{"compound": "ReMnGe2", "space_group": "P21", "method": "r2SCAN meta-GGA", "unit cell volume (Z = 4) [Å³]": 235.0}
{"compound": "vanadium technetium boride (VTcB2)", "space_group": "Amm2, #38", "method": "r2SCAN meta-GGA", "unit cell volume (8 atoms) [Å³]": 74.72}
{"compound": "In2Sb2Ga2Te9", "space_group": "C2/m, #12", "method": "rev-vdW-DF2", "unit cell volume (Z = 2) [Å³]": 964.7}
{"compound": "lithium niobite (LiNbO2)", "method": "r2SCAN+rVV10", "unit cell volume (Z = 2) [Å³]": 75.52, "volume per atom [Å³]": 9.440}
{"compound": "copper titanium sulfide (Cu3TiS4)", "space_group": "P-43m, #215", "method": "r2SCAN meta-GGA", "unit cell volume (8 atoms) [Å³]": 161.4, "volume per atom [Å³]": 20.17}
{"compound": "ZrAl2", "space_group": "Fd-3m", "method": "PET-MAD-S 1.6 (machine-learned potential)", "unit cell volume (Z = 8) [Å³]": 418.1}
{"compound": "silver tin antimonide (Ag4SnSb)", "space_group": "P4/mmm, #123", "method": "PET-OMat-S (machine-learned potential)", "unit cell volume (6 atoms) [Å³]": 124.2}
{"compound": "YTiO3Cl", "space_group": "C2/m, #12", "method": "DFT (PBEsol)", "unit cell volume [Å³]": 351.1, "number of formula units Z": 4}
{"compound": "Sb2SiS5", "space_group": "P2_1/c, #14", "method": "r2SCAN+rVV10", "unit cell volume (Z = 4) [Å³]": 816.3, "volume per atom [Å³]": 25.51}
{"compound": "TaW2SiGe", "space_group": "Pmc2_1, #26", "method": "PET-MAD-S 1.6 (machine-learned potential)", "unit cell volume [Å³]": 305.7, "number of formula units Z": 4}
{"compound": "cubic In2Ge2O7", "method": "SevenNet-0+D3(BJ) (machine-learned potential)", "unit cell volume [Å³]": 947.4, "number of atoms in the cell": 88}
{"compound": "cobalt platinum oxide (CoPt3O6)", "space_group": "Cmmm, #65", "method": "r2SCAN+rVV10", "remark": "not the ground state", "unit cell volume (20 atoms) [Å³]": 220.8}